First-principles data

fergusonite TaLuO4 [C2/c, monoclinic], vanadium dopant on a Ta site by r2SCAN with HSE06 band edges (remark: further charges may be stable) -> unpaired electrons (charge 0) 0.00, unpaired electrons (charge -1) 1, unpaired electrons (charge -2) 2